DFT results

crystal; space group; theory; remark; result
amorphous Ge49Te51; -; r2SCAN+rVV10; a learned potential made the glass; "harmonic c_V at 100 K 0.194 J/g·K; harmonic c_V at 150 K 0.220 J/g·K; harmonic c_V at 200 K 0.231 J/g·K; harmonic c_V at 250 K 0.237 J/g·K; harmonic c_V at 300 K 0.240 J/g·K; harmonic c_V at 400 K 0.243 J/g·K"
Sr2MgZn; P4/mmm; DFT (r2SCAN); -; "unsigned quadrupole coupling constant (QCC) of Mg 0.694 MHz; highest ν_NQR(Mg) 0.208 MHz; V_zz at the Zn nucleus 0.09 ×10²¹ V/m²; Zn-site field-gradient asymmetry parameter 0.00; unsigned quadrupole coupling constant (QCC) of Zn 0.256 MHz; highest ν_NQR(Zn) 0.077 MHz"
AsTeCl; P3m1, no. 156; r2SCAN + spin-orbit coupling; -; "energy separation of the spin-split valence bands 190 meV; conduction-band spin splitting 10 meV; spin-splitting parameter α of the conduction band 0.40 eV Å"
Cu2MoCl6; R-3, no. 148; r2SCAN+D3(BJ); -; net magnetization 0.22 μ_B/atom